First-principles data

formula	symmetry	system	functional	remark	result
Nb2MoZn6	P-3m1, No. 164	-	DFT (r2SCAN)	-	magnetic moment 0.00 μB per atom
hexagonal mercuric oxide	-	conduction-band electrons	PBEsol on HSE06 bands with spin–orbit coupling	-	highest phonon energy 76 meV
Mn3CAs	Cmcm	-	DFT (r2SCAN)	-	electrons per atom (filled shells, Mn 3d) 5.6; band centre from the Fermi level (filled shells, Mn 3d) -2.85 eV; electrons per atom (filled shells, C 2p) 3.6; band centre from the Fermi level (filled shells, C 2p) -4.49 eV; electrons per atom (filled shells, As 4s) 1.7; band centre from the Fermi level (filled shells, As 4s) -12.17 eV
K2AgIrCl6	P-3m1, No. 164	+1% [1-100] uniaxial strain, lateral dimensions fixed	rSCAN	-	theoretical smallest direct gap 2.367 eV
In2HfSiO7	Cm	-0.8% uniaxial strain along [001]	PET-OMAD-S (machine-learned potential)	-	volume 13.5 Å³ per atom
Rb3Cl2Br	P-3m1, No. 164	same cell size and shape as K3Cl2Br	TPSS	-	electron effective mass 0.39 electron masses
Zr5Si3/Si (001) interface, with segregated Au	-	-	r2SCAN with HSE06 band edges	this method failed its lab check	electron barrier 0.40 eV; hole barrier 0.72 eV
LuNbS4	C2/c, No. 15	-	DFT (r2SCAN)	-	mean distance from the S site to its first shell of neighbours 2.399 Å